Computed values

1. D022 NbAl3 in I4/mmm, at 10 GPa: DFT-PBEsol unit-cell parameter a 3.744 Å, cell length c 8.370 Å, crystallographic density D$_x$ 4.922 g cm⁻³, average nearest-neighbor distance ⟨d$_{NN}$⟩ 2.647 Å, shortest bond length from Al to its first coordination sphere 2.647 Å, first-shell Al bond distance (max.) 2.807 Å; vs experiment: NbAl3 (D0_22, I4/mmm) at ambient pressure: a = 3.832, c = 8.597 Å (polycrystal, about 0.9 at.% Ni dissolved, X-ray diffraction); NbAl3 (tetragonal, I4/mmm) at ambient pressure: density = 4.46 g/cm³ (theoretical density)
2. AlBN2 in P3m1, -0.75% uniaxial strain along [1-100]: DFT-PBEsol unit-cell parameter a 2.836 Å, cell length c 4.668 Å, crystallographic density D$_x$ 3.344 g cm⁻³, average nearest-neighbor distance ⟨d$_{NN}$⟩ 1.636 Å, shortest bond length from N to its first coordination sphere 1.518 Å, first-shell N bond distance (max.) 1.889 Å
3. NaCl-type BaS: DFT-PBEsol unit-cell parameter a 6.341 Å, crystallographic density D$_x$ 4.412 g cm⁻³, average nearest-neighbor distance ⟨d$_{NN}$⟩ 3.171 Å, shortest bond length from Ba to its first coordination sphere 3.171 Å, first-shell Ba bond distance (max.) 3.171 Å; vs experiment: a = 6.363 Å (cubic), density = 4.25 g/cm³ (given as specific gravity)
4. ordered In$_{0.5}$Ga$_{0.5}$S$_{0.5}$Se$_{0.5}$, atomically thin sheet, bilayer, 180° twist, Se above a hollow site: PBE+D3(BJ) unit-cell parameter a 3.807 Å, average nearest-neighbor distance ⟨d$_{NN}$⟩ 2.513 Å, geometric thickness (center to center of the outermost atoms) 13.06 Å, spacing d between monolayer centers in the bilayer 8.015 Å
5. AlBNAs in R3m, -1% uniaxial strain along [0001]: DFT-PBEsol unit-cell parameter a 3.249 Å, cell length c 16.08 Å, crystallographic density D$_x$ 4.293 g cm⁻³, average nearest-neighbor distance ⟨d$_{NN}$⟩ 1.786 Å, shortest bond length from Al to its first coordination sphere 1.949 Å, first-shell Al bond distance (max.) 1.949 Å
6. L10 PtMn, substitutional zinc on the platinum site, sublattice concentration 1/16: DFT-PBEsol (remark: not the ground state) unit-cell parameter a 2.859 Å, cell length c 3.505 Å, ⟨d$_{NN}$⟩ (dopant site, 12-fold coordination) 2.724 Å, relative variation of the volume per atom -0.503 %
7. orthorhombic TaTi$_3$Si$_4$ in Pmmm, No. 47, substitutional magnesium on the titanium site (site 1 of 3), sublattice concentration 1/12: DFT-PBE unit-cell parameter a 3.645 Å, b 4.368 Å, cell length c 7.560 Å, ⟨d$_{NN}$⟩ (dopant site, 12-fold coordination) 2.842 Å, relative variation of the volume per atom 0.447 %
8. cubic SrF2 in Fm-3m: DFT-PBEsol unit-cell parameter a 5.767 Å, crystallographic density D$_x$ 4.349 g cm⁻³, average nearest-neighbor distance ⟨d$_{NN}$⟩ 2.497 Å, shortest bond length from Sr to its first coordination sphere 2.497 Å, first-shell Sr bond distance (max.) 2.497 Å; vs experiment: a = 5.78 Å, density = 4.24 g/cm³ (fluorite)